Within r²SCAN, TiNb2Mo3 [Cmm2] is found to have a cell volume V of 198.2 Å³ and a number of formula units Z of 2. Tc2Al5 [P4/mbm] was studied in r²SCAN, where its unit cell volume (14 atoms) equals 215.3 Å³. ZrSnS2Se2 [P2/m] was studied in PBE+D3(BJ), where its unit cell volume equals 141.2 Å³ and its number of formula units Z equals 1. Within GGA-PBEsol, Rb2LaBiTe4 [P2/m] is found to have a cell volume (Z = 1) of 310.0 Å³.